| Compound | Symmetry | Method | Result |
|---|---|---|---|
| tetragonal Pr3Zr2Sb3 (praseodymium zirconium antimonide) | P4/mmm, #123 | r²SCAN+rVV10 | unit cell volume (8 atoms) 233.0 Å³ |
| tetragonal intermetallic HfNb2Mo5 | I4/mmm, #139 | DFT-HSE06 | cell volume V 263.3 Å³; number of atoms in the cell 16 |
| monoclinic Na8GdGa6Ge5O24(CH4)(BH4) | P2, #3 | DFT-r2SCAN | conventional cell volume (Z = 1) 792.2 Å³ |
| rhombohedral intermetallic Ni3Cu | R-3m, #166 | DFT-r2SCAN | cell volume V (hexagonal axes, 36 atoms) 386.3 Å³ |
| tetragonal LaTc2Si2B | P4/mmm, #123 | DFT-r2SCAN | unit-cell volume (6 atoms) 96.78 Å³; volume per atom 16.13 Å³ |
| orthorhombic Sc4CSeS2 | Cmme, #67 | PET-OMAD-S (machine-learned potential) | unit-cell volume (Z = 4) 534.9 Å³; volume per atom 16.72 Å³ |
| rhombohedral ZnHfSb2 (zinc hafnium antimonide) | R3m, #160 | PET-OMAD-S (machine-learned potential) | unit-cell volume (hexagonal axes, 12 atoms) 367.0 Å³ |
| orthorhombic InGa3As4 (indium gallium arsenide) | Amm2, #38 | DFT-r2SCAN | cell volume (16 atoms) 386.5 Å³ |